Simulation summary

We ran HSE06 + spin-orbit coupling on SrZnPF [P4/nmm] and found that its intrinsic σ/τ at 900 K is 0.00032 ×10¹⁸ per Ω m s.
When Sn₂Mg₃Ba [No. 12] is calculated with r²SCAN + spin-orbit coupling (remark: The undoped crystal's own electrons and holes change the coefficient by 10 μV/K or more up to 10²¹ per cm³ at 300 K, up to 10²¹ at 600 K and up to 10²¹ at 900 K, and the second set's often at heavier doping and lower temperature too. Those values hang on the overlap, and on giving electrons and holes the same relaxation time. r2SCAN can close a real gap. HSE06 gives these bands no gap), the σ/τ in the direction of maximum conductivity at zero doping and T = 300 K is 120 ×10¹⁸ per Ω m s, the σ/τ in the direction of maximum conductivity at zero doping and T = 600 K is 120 ×10¹⁸ per Ω m s, the σ/τ in the direction of maximum conductivity at zero doping and T = 900 K is 130 ×10¹⁸ per Ω m s, the undoped σ/τ along the second-best conducting axis at 300 K is 54 ×10¹⁸ per Ω m s, the undoped σ/τ along the second-best conducting axis at 600 K is 56 ×10¹⁸ per Ω m s and the undoped σ/τ along the second-best conducting axis at 900 K is 62 ×10¹⁸ per Ω m s.
When Zn₂SiTe₄ [No. 121] is calculated with r²SCAN + spin-orbit coupling, the undoped conductivity σ along lattice vector a divided by scattering time τ at 900 K is 0.0019 ×10¹⁸ per Ω m s and the undoped electrical conductivity over relaxation time along the c axis at 900 K is 0.0018 ×10¹⁸ per Ω m s.
When AgAsO₃ [No. 148] is calculated with r²SCAN + spin-orbit coupling (remark: The undoped crystal's own electrons and holes change the coefficient by 10 μV/K or more up to 10¹⁹ per cm³ at 900 K, and the second set's often at heavier doping and lower temperature too. Those values hang on the gap, and on giving electrons and holes the same relaxation time. r2SCAN usually makes a gap too narrow. HSE06 gives these bands a gap of 2.17 eV), the intrinsic σ/τ at 600 K is 0.00096 ×10¹⁸ per Ω m s and the intrinsic σ/τ at 900 K is 0.040 ×10¹⁸ per Ω m s.
When AgAuS [P21/m] is calculated with HSE06 + spin-orbit coupling, the σ/τ in the direction of maximum conductivity at zero doping and T = 600 K is 0.0045 ×10¹⁸ per Ω m s, the σ/τ in the direction of maximum conductivity at zero doping and T = 900 K is 0.087 ×10¹⁸ per Ω m s, the undoped σ/τ along the second-best conducting axis at 600 K is 0.0037 ×10¹⁸ per Ω m s, the undoped σ/τ along the second-best conducting axis at 900 K is 0.079 ×10¹⁸ per Ω m s, the lowest principal conductivity over scattering time at 600 K without doping is 0.00098 ×10¹⁸ per Ω m s and the lowest principal conductivity over scattering time at 900 K without doping is 0.021 ×10¹⁸ per Ω m s.
When NiW₂B₂ [No. 71] is calculated with r²SCAN + spin-orbit coupling (remark: The undoped crystal's own electrons and holes change the coefficient by 10 μV/K or more up to 10²¹ per cm³ at 300 K, up to 10²¹ at 600 K and up to 10²¹ at 900 K, and the second set's often at heavier doping and lower temperature too. Those values hang on the overlap, and on giving electrons and holes the same relaxation time. r2SCAN can close a real gap. HSE06 gives these bands no gap), the undoped conductivity σ along lattice vector a divided by scattering time τ at 300 K is 120 ×10¹⁸ per Ω m s, the undoped conductivity σ along lattice vector a divided by scattering time τ at 600 K is 130 ×10¹⁸ per Ω m s, the undoped conductivity σ along lattice vector a divided by scattering time τ at 900 K is 140 ×10¹⁸ per Ω m s, the undoped conductivity σ along lattice vector b divided by scattering time τ at 300 K is 110 ×10¹⁸ per Ω m s, the undoped conductivity σ along lattice vector b divided by scattering time τ at 600 K is 120 ×10¹⁸ per Ω m s and the undoped conductivity σ along lattice vector b divided by scattering time τ at 900 K is 140 ×10¹⁸ per Ω m s.
We ran HSE06 + spin-orbit coupling on Ge₂AsS₂ [No. 12] and found that its intrinsic σ/τ at 300 K is 140 ×10¹⁸ per Ω m s, its intrinsic σ/τ at 600 K is 130 ×10¹⁸ per Ω m s and its intrinsic σ/τ at 900 K is 130 ×10¹⁸ per Ω m s.
When AlLiGe [No. 216] is calculated with r²SCAN + spin-orbit coupling (remark: The undoped crystal's own electrons and holes change the coefficient by 10 μV/K or more up to 10¹⁸ per cm³ at 300 K, up to 10¹⁹ at 600 K and up to 10²⁰ at 900 K, and the second set's often at heavier doping and lower temperature too. Those values hang on the gap, and on giving electrons and holes the same relaxation time. r2SCAN usually makes a gap too narrow. HSE06 gives these bands a gap of 0.35 eV), the intrinsic σ/τ at 300 K is 0.026 ×10¹⁸ per Ω m s, the intrinsic σ/τ at 600 K is 0.73 ×10¹⁸ per Ω m s and the intrinsic σ/τ at 900 K is 2.9 ×10¹⁸ per Ω m s.
When Si₃C [No. 115] is calculated with r²SCAN + spin-orbit coupling (remark: The undoped crystal's own electrons and holes change the coefficient by 10 μV/K or more up to 10²⁰ per cm³ at 300 K, up to 10²¹ at 600 K and up to 10²¹ at 900 K, and the second set's often at heavier doping and lower temperature too. Those values hang on the overlap, and on giving electrons and holes the same relaxation time. r2SCAN can close a real gap. HSE06 gives these bands no gap), the undoped conductivity σ along lattice vector a divided by scattering time τ at 300 K is 46 ×10¹⁸ per Ω m s, the undoped conductivity σ along lattice vector a divided by scattering time τ at 600 K is 55 ×10¹⁸ per Ω m s, the undoped conductivity σ along lattice vector a divided by scattering time τ at 900 K is 67 ×10¹⁸ per Ω m s, the undoped electrical conductivity over relaxation time along the c axis at 300 K is 21 ×10¹⁸ per Ω m s, the undoped electrical conductivity over relaxation time along the c axis at 600 K is 25 ×10¹⁸ per Ω m s and the undoped electrical conductivity over relaxation time along the c axis at 900 K is 31 ×10¹⁸ per Ω m s.
We ran HSE06 + spin-orbit coupling on InCdAgS₃ [No. 8] and found that its intrinsic σ/τ at 900 K is 0.0033 ×10¹⁸ per Ω m s.
When HfScAgS₄ [No. 74] is calculated with HSE06 + spin-orbit coupling, the undoped conductivity σ along lattice vector a divided by scattering time τ at 900 K is 0.00050 ×10¹⁸ per Ω m s, the undoped conductivity σ along lattice vector b divided by scattering time τ at 900 K is 0.00033 ×10¹⁸ per Ω m s and the undoped electrical conductivity over relaxation time along the c axis at 900 K is 0.00026 ×10¹⁸ per Ω m s.
We ran r²SCAN + spin-orbit coupling on Be₂MgP₂ [No. 164] (remark: The undoped crystal's own electrons and holes change the coefficient by 10 μV/K or more up to 10¹⁸ per cm³ at 900 K, and the second set's often at heavier doping and lower temperature too. Those values hang on the gap, and on giving electrons and holes the same relaxation time. r2SCAN usually makes a gap too narrow. HSE06 gives these bands a gap of 1.26 eV) and found that its undoped conductivity σ along lattice vector a divided by scattering time τ at 600 K is 0.00020 ×10¹⁸ per Ω m s, its undoped conductivity σ along lattice vector a divided by scattering time τ at 900 K is 0.012 ×10¹⁸ per Ω m s, its undoped electrical conductivity over relaxation time along the c axis at 600 K is 0.00021 ×10¹⁸ per Ω m s and its undoped electrical conductivity over relaxation time along the c axis at 900 K is 0.012 ×10¹⁸ per Ω m s.
When CoTiP [No. 62] is calculated with r²SCAN + spin-orbit coupling (remark: The undoped crystal's own electrons and holes change the coefficient by 10 μV/K or more up to 10²¹ per cm³ at 300 K, up to 10²¹ at 600 K and up to 10²¹ at 900 K, and the second set's often at heavier doping and lower temperature too. Those values, of which some even have their sign reversed, hang on the overlap, and on giving electrons and holes the same relaxation time. r2SCAN can close a real gap. HSE06 gives these bands no gap), the intrinsic σ/τ at 300 K is 22 ×10¹⁸ per Ω m s, the intrinsic σ/τ at 600 K is 30 ×10¹⁸ per Ω m s and the intrinsic σ/τ at 900 K is 37 ×10¹⁸ per Ω m s.
We ran r²SCAN + spin-orbit coupling on Ag2HgSnTe2Se2 [C2] (remark: The undoped crystal's own electrons and holes change the coefficient by 10 μV/K or more up to 10¹⁹ per cm³ at 300 K, up to 10¹⁹ at 600 K and up to 10²⁰ at 900 K, and the second set's often at heavier doping and lower temperature too. Those values, of which some even have their sign reversed, hang on the gap, and on giving electrons and holes the same relaxation time. r2SCAN usually makes a gap too narrow. HSE06 gives these bands a gap of 0.32 eV) and found that its lowest principal conductivity over scattering time at 300 K without doping is 0.20 ×10¹⁸ per Ω m s, its lowest principal conductivity over scattering time at 600 K without doping is 0.98 ×10¹⁸ per Ω m s and its lowest principal conductivity over scattering time at 900 K without doping is 2.5 ×10¹⁸ per Ω m s.
When HfCu₂Te₃ [No. 12] is calculated with r²SCAN + spin-orbit coupling (remark: The undoped crystal's own electrons and holes change the coefficient by 10 μV/K or more up to 10¹⁹ per cm³ at 300 K, up to 10¹⁹ at 600 K and up to 10²⁰ at 900 K, and the second set's often at heavier doping and lower temperature too. Those values, of which some even have their sign reversed, hang on the gap, and on giving electrons and holes the same relaxation time. r2SCAN usually makes a gap too narrow. HSE06 gives these bands a gap of 0.41 eV), the intrinsic σ/τ at 300 K is 0.26 ×10¹⁸ per Ω m s, the intrinsic σ/τ at 600 K is 1.7 ×10¹⁸ per Ω m s and the intrinsic σ/τ at 900 K is 3.9 ×10¹⁸ per Ω m s.
We ran r²SCAN + spin-orbit coupling on In2SnS [I-42d] (remark: The undoped crystal's own electrons and holes change the coefficient by 10 μV/K or more up to 10¹⁹ per cm³ at 300 K, up to 10²⁰ at 600 K and up to 10²⁰ at 900 K, and the second set's often at heavier doping and lower temperature too. Those values, of which some even have their sign reversed, hang on the gap, and on giving electrons and holes the same relaxation time. r2SCAN can close a real gap. HSE06 gives these bands a gap of 0.25 eV) and found that its intrinsic σ/τ at 300 K is 0.66 ×10¹⁸ per Ω m s, its intrinsic σ/τ at 600 K is 1.8 ×10¹⁸ per Ω m s and its intrinsic σ/τ at 900 K is 3.3 ×10¹⁸ per Ω m s.